Crystal; Symmetry; System; Theory; Remark; Midgap formation energy [eV]
MgPt3O6; Cmmm; missing Mg atom, in equilibrium with the phases into which the crystal would decompose; r2SCAN with HSE06 band edges; further charges may be stable; 1.46